Simulation summary

1. monoclinic SnHf4O9 (space group C2, #5): MACE-MPA-0 (machine-learned potential) (remark: without LO-TO splitting) highest-frequency Γ mode without LO–TO splitting 787 1/cm
2. amorphous Hf45Si28Mg18Ti9 oxide: r2SCAN+rVV10 (remark: a learned potential made the glass) mean Born effective charge of hafnium 4.82 e, mean Born effective charge of magnesium 2.19 e, mean Born effective charge of oxygen -2.16 e, mean Born effective charge of silicon 3.49 e, mean Born effective charge of titanium 4.36 e
3. orthorhombic OsB2 (space group Pmmn), (010) surface, ending in Os over B: r2SCAN workfunction 4.92 eV
4. orthorhombic LaS2 (lanthanum disulfide) (space group Pnma, #62), mobile electrons: r2SCAN + SOC (remark: The undoped crystal's own electrons and holes change the coefficient by 10 μV/K or more up to 10¹⁸ per cm³ at 900 K, and the second set's often at heavier doping and lower temperature too. Those values hang on the gap, and on giving electrons and holes the same relaxation time. r2SCAN usually makes a gap too narrow. HSE06 gives these bands a gap of 1.30 eV) thermopower S with 1e+18 carriers/cm³ at 300 K -390 μV/K, thermopower S with 1e+19 carriers/cm³ at 300 K -201 μV/K, thermopower S with 1e+20 carriers/cm³ at 300 K -60 μV/K
5. orthorhombic YOsB4 (space group Pbam, #55): r2SCAN Y 4d electron count per atom (filled states) 2.0, occupied Y 4d band centre relative to EF -4.49 eV, Os 5d electron count per atom (filled states) 6.7, occupied Os 5d band centre relative to EF -3.73 eV, B 2p electron count per atom (filled states) 2.5, occupied B 2p band centre relative to EF -5.17 eV
6. cubic Sr2CrVO6 (space group Fm-3m, #225): r2SCAN+U energy above the ground-state hull 50 meV/atom, D_calc 5.49 g/cm3
7. cubic Cs2NaPuAt6 (space group Fm-3m, #225): r2SCAN+rVV10 spontaneous magnetization 0.12 T, spin polarization at the Fermi level 100 %
8. cubic antiperovskite Ca3GeO (space group Pm-3m, #221): r2SCAN + SOC (remark: The undoped crystal's own electrons and holes change the coefficient by 10 μV/K or more up to 10¹⁹ per cm³ at 600 K and up to 10¹⁹ at 900 K, and the second set's often at heavier doping and lower temperature too. Those values hang on the gap, and on giving electrons and holes the same relaxation time. r2SCAN usually makes a gap too narrow. HSE06 gives these bands a gap of 0.44 eV) thermoelectric power of the undoped crystal at 300 K -23 μV/K, thermoelectric power of the undoped crystal at 600 K 14 μV/K, thermoelectric power of the undoped crystal at 900 K 34 μV/K